DFT results

According to r2SCAN, PbCuP2O7 (space group P21/c) (at 600 K) has a frequency below which heat is carried in 100 nm grains (50%) of 45 cm-1 and a frequency below which heat is carried in 100 nm grains (90%) of 354 cm-1.
According to r2SCAN, monoclinic N₄Sc₂Zr₃ (space group No. 12) has a resistivity at 300 K of 35.5 μΩ cm.